Calculated properties

1. SrAg5(10-10) (P6/mmm) on CuRhO2(01-12) (R-3m): r2SCAN+rVV10 (remark: this method failed a lab check: work of separation) work of separation W_sep 2.16 J/m²
2. beta-Si3N4, C_Si-O_i: HSE06 (remark: C_Si–O_i(-4) can rearrange into a lower defect; some electrons of C_Si–O_i(-4) may be the host's own; C_Si–O_i(-4) may not be converged; C_Si–O_i can rearrange into a lower defect) total magnetization for charge state q = -4 0 μ_B